Calculated properties

| Formula | Symmetry | Method | Remark | Total spin moment [μB/formula unit] |
|---|---|---|---|---|
| Fe3NiP4O16 | Pm | PBE+U | another spin order may be lower | 3.98 |
| Ta<sub>4</sub>Co<sub>6</sub>RhCu | Cm | DFT (PBE) | another spin order may be lower | 2.13 |
| Cu2O(SeO3) | P21/c | r²SCAN+U | - | 0.00 |
| Ag2MgSiTe4 | I-42m | hybrid DFT (HSE06) | - | 0.00 |
| CuSi<sub>2</sub> | C2/m | DFT (r2SCAN) | - | 0.00 |
| CaRhBi2 | P4/nmm | DFT (LDA) | - | 0.00 |
| BeCdSi<sub>2</sub>As<sub>4</sub> | I-42m | hybrid DFT (HSE06) | - | 0.00 |
| In<sub>6</sub>ReO<sub>12</sub> | R-3 | DFT (r2SCAN) | - | 0.00 |
| Zr<sub>3</sub>Co<sub>2</sub>Au | P4/mmm | hybrid DFT (HSE06) | other calculations of this phase find no net moment | 2.66 |
| Cr3Nb2WN6 | Cmmm | DFT (PBE) | another spin order may be lower | 6.43 |
| Sn<sub>4</sub>Te<sub>3</sub>Se | Pm-3m | r²SCAN+rVV10 | - | 0.00 |
| SmBN<sub>2</sub> | R-3m | DFT (r2SCAN) | 4f moments left out | 0.00 |